Compound & Space group & Method & Remark & Result \\
\hline
FrCmS2 & R-3m & r2SCAN+rVV10 & - & mean Bader basin volume (Fr) 39.1 Å³; mean Bader basin volume (Cm) 20.0 Å³; mean Bader basin volume (S) 31.9 Å³ \\
amorphous In35Sn35Mg30 oxide & - & r2SCAN+rVV10 & a learned potential made the glass & harmonic heat capacity (500 K) 0.499 J/(g K); harmonic heat capacity (600 K) 0.515 J/(g K) \\